With r2SCAN+rVV10, we obtain for a chemically disordered alloy of Pb$_x$La$_{1-x}$Te (x = 0.5) (Fm$\bar{3}$m, #225) (remark: The cell didn't keep the structure that is given, since its atoms moved up to 1.4 Å from their sites, so its values are those of a distorted form) a mean Pb–Te bond distance in the given structure of 3.39 Å and a mean La–Te bond distance in the given structure of 3.31 Å.